{"compound": "NiAu3", "space_group": "P4/nmm", "method": "r2SCAN", "modulus of rigidity [GPa]": 24, "tensile modulus [GPa]": 69}
{"compound": "FrCr(CO3)2", "space_group": "R-3", "method": "r2SCAN+U", "magnetic Curie temperature [K]": 14, "T_MFA [K]": 30, "paramagnetic Curie temperature θp [K]": 30, "magnon band width [meV]": 7.7}
{"compound": "Rh2Si/Si (100) contact, with Pt segregation", "method": "r2SCAN with HSE06 band edges", "remark": "this method failed its lab check", "n-type Schottky barrier height [eV]": 0.70, "p-type Schottky barrier height [eV]": 0.42}
{"compound": "ScAs3S6", "space_group": "P2_1/m", "system": "conduction-band electrons", "method": "r2SCAN + spin-orbit coupling", "remark": "The undoped crystal's own electrons and holes change the coefficient by 10 μV/K or more up to 10¹⁸ per cm³ at 900 K, and the second set's often at heavier doping and lower temperature too. Those values hang on the gap, and on giving electrons and holes the same relaxation time. r2SCAN usually makes a gap too narrow. HSE06 gives these bands a gap of 1.25 eV", "peak thermoelectric power factor per relaxation time at room temperature [×10¹⁰ W/(m K² s)]": 8.5, "peak thermoelectric power factor per relaxation time at 600 K [×10¹⁰ W/(m K² s)]": 17, "peak thermoelectric power factor per relaxation time at 900 K [×10¹⁰ W/(m K² s)]": 25}